Simulation summary

DFT-r2SCAN run on monoclinic Sc₅Cu [C2/m] finished: ⟨q_Bader⟩(Cu) = -2.30 e